DFT results

Ir2CuSn in Fm-3m by PBE → volume of the unit cell 244.3 Å³, number of formula units Z 4, volume per atom 15.27 Å³
Ti2InN in P63/mmc by r²SCAN → volume of the unit cell (8 atoms) 114.4 Å³, volume per atom 14.30 Å³
TlAlPAs in Pmm2 by PET-OMAD-S (machine-learned potential) → volume of the unit cell 99.27 Å³, number of formula units Z 1, volume per atom 24.82 Å³
Zr2Mg3Ge in Pmm2 by HSE12s → volume of the unit cell (Z = 1) 122.4 Å³, volume per atom 20.39 Å³
TiNiGe in Pnma by PBE → volume of the unit cell 168.5 Å³, number of atoms in the cell 12, volume per atom 14.04 Å³
SnGe in Pmma by LDA → volume of the unit cell 109.0 Å³, number of formula units Z 2
PbGe4Se5 in Immm by r²SCAN → volume of the unit cell (Z = 2) 475.0 Å³, volume per atom 23.75 Å³
Y5SbBi4 in Immm by r²SCAN → volume of the unit cell (Z = 2) 625.0 Å³, volume per atom 31.25 Å³
Ge2H12Al2N2 in P21/c by r2SCAN+rVV10 → volume of the unit cell (36 atoms) 440.8 Å³
TaRhNiCu in I-4m2 by r²SCAN → volume of the unit cell (Z = 2) 106.0 Å³
HfNb2O7 in Pa-3 by r²SCAN → volume of the unit cell (40 atoms) 777.4 Å³, volume per atom 19.44 Å³
Pd2CuGa in Fm-3m by r²SCAN → volume of the unit cell 219.2 Å³, number of formula units Z 4